r2SCAN+rVV10 run on bismuth magnesium aluminum telluride (BiMg3Al5Te9) in P1 finished: unit cell volume = 581.6 Å³, number of formula units Z = 1
PBEsol+D3(BJ) run on N in P63/mmc finished: unit cell volume (4 atoms) = 84.40 Å³
r2SCAN+rVV10 run on YSnOS2 in P4/nmm finished: unit cell volume = 199.7 Å³, number of formula units Z = 2
GGA-PBEsol run on Nb5Cr4Al intermetallic in P4/mmm finished: unit cell volume = 148.0 Å³, number of atoms in the cell = 10